Computed values

Calculations on Cu2SF in Imma with r2SCAN yield a C44 of 13.8 GPa, a C55 of 10.2 GPa and a C66 of 31.5 GPa.
Calculations on Zr3Cu2Ga4 in C2/m with r2SCAN yield a C46 of 3.2 GPa.
Calculations on Sr on Ag's site in Ag2ZnGeSe4 in I-4 (site 2c at 0 0.5 0.25, in the growth that favours it most) with r²SCAN with HSE06 band edges yield a formation energy with the Fermi level at midgap of 0.90 eV.
With r²SCAN+rVV10 with HSE06 band edges, we obtain for Hf_Ti in hafnium titanium sulfide (Hf2TiS6) in C2/m, #12 (Δμ at the growth limit of lowest defect ΔHf) (remark: Its formation energy is below zero at every Fermi level, so either the crystal takes up this defect in bulk, or a competing phase that would limit it isn't listed) a formation energy with the Fermi level at midgap of -0.14 eV.
Calculations on the (110) face of intermetallic Ti5Nb3 in P4/mmm, #123 with PBEsol yield a WF of 4.70 eV.
With r2SCAN, we obtain for a neutral Zr vacancy in Zr4MnBi2 in I4/mcm (Zr-rich) a defect formation enthalpy ΔHf of 2.41 eV.
With r²SCAN + SOC, we obtain for electrons in GaAl2As3 in Cc a thermopower S with 1e+18 carriers/cm³ at 600 K of -582 μV/K, a thermopower S with 1e+19 carriers/cm³ at 600 K of -385 μV/K, a thermopower S with 1e+20 carriers/cm³ at 600 K of -201 μV/K and a thermopower S with 1e+21 carriers/cm³ at 600 K of -90 μV/K.
Calculations on intermetallic Mg2Ti2Rh3 in R-3m, #166 with r2SCAN yield a formation energy from the elements of -0.65 eV/atom.